Crystal & Symmetry & Method & Pressure derivative of the average refractive index (dn/dP) [10⁻³ per GPa] & Stress-optical constant C_max [per TPa] & Highest AO figure of merit for longitudinal acoustic waves [10⁻¹⁵ s³/kg] & Largest Brillouin scattering figure of merit n⁷p²/ρv [10⁻⁹ m² s/kg] \\
\hline
RbLuSn2O6 & C2/m & r²SCAN+rVV10 & 4.06 & 8.4 & 2.99 & 68.4 \\
gamma-TeO2 & - & r²SCAN+rVV10 & 41.13 & 23.93 & 89 & 867.6 \\
LuZn2SbO6 & R3 & r²SCAN & -1.66 & 5.22 & 1.50 & 20.6 \\
fergusonite YNbO4 & C2/c & r²SCAN+rVV10 & 3.21 & 10.1 & 2.36 & 208.6 \\